Simulation summary

1. calcium mercury zinc sulfide (Ca₂HgZnS₄) (space group I4̄2m, #121): HSE06 cell volume V 426.6 Å³, number of formula units Z 2
2. TiZrCN (space group R3m): r2SCAN cell volume V (hexagonal axes) 134.8 Å³, number of atoms in the cell 12, volume per atom 11.24 Å³
3. GeIn₂S₂Te₂ (space group I4̄m2, #119): MACE-MPA-0 (machine-learned potential) cell volume V (Z = 2) 372.4 Å³
4. lithium barium titanium oxide (Li₂Ba₆Ti₁₆O₃₉) (space group C2/m, #12): r²SCANh cell volume V (126 atoms) 1585 Å³